Computed values

| Crystal | Space group | Theory | Result |
|---|---|---|---|
| tetragonal Cd2MgTe3 | I-4m2, tetragonal | PET-OMat-S+D3(BJ) (machine-learned potential) | cell volume 409.3 Å³; number of atoms in the cell 12 |
| GdCuSi | P63/mmc | r2SCAN | cell volume 114.7 Å³; number of atoms in the cell 6; volume per atom 19.12 Å³ |
| Co2Pd3 | R-3m | r2SCAN | cell volume (hexagonal axes, Z = 3) 202.5 Å³ |
| cubic KH | Fm-3m, cubic | PET-OMat-S (machine-learned potential) | cell volume 185.4 Å³; number of atoms in the cell 8; volume per atom 23.17 Å³ |
| cubic In2MnZnF6 | Fm-3m, cubic | HSE06 | cell volume (Z = 4) 596.8 Å³; volume per atom 14.92 Å³ |
| hexagonal GeC | P63/mmc, hexagonal | PET-OMat-S+D3(BJ) (machine-learned potential) | cell volume (4 atoms) 73.22 Å³ |
| rhombohedral Sr4CoO6 | R-3c, rhombohedral | r2SCAN+rVV10 | cell volume (hexagonal axes, 66 atoms) 920.7 Å³; volume per atom 13.95 Å³ |
| orthorhombic Ni3Ag3Ga2 | Pmmm, orthorhombic | PBE | cell volume (Z = 1) 114.5 Å³ |
| monoclinic Ga4NPAs2 | Cm, monoclinic | PBE | cell volume (Z = 2) 312.9 Å³; volume per atom 19.56 Å³ |
| YBiV2O8 | I-4m2 | r2SCAN | cell volume 332.6 Å³; number of formula units Z 2 |
| monoclinic NaGaTe2 | C2/c, monoclinic | r2SCAN+rVV10 | cell volume (Z = 16) 1993 Å³ |
| monoclinic AuCrTe4 | P21/c, monoclinic | r2SCAN | cell volume (12 atoms) 317.3 Å³; volume per atom 26.44 Å³ |